First-principles data

compound, symmetry, system, theory, 50% thermal conductivity accumulation frequency at 100 nm grain size [1/cm], 90% thermal conductivity accumulation frequency at 100 nm grain size [1/cm]
Li3BN2 (lithium boronitride), No. 14, temp. 300 K, DFT (r2SCAN), 98, 308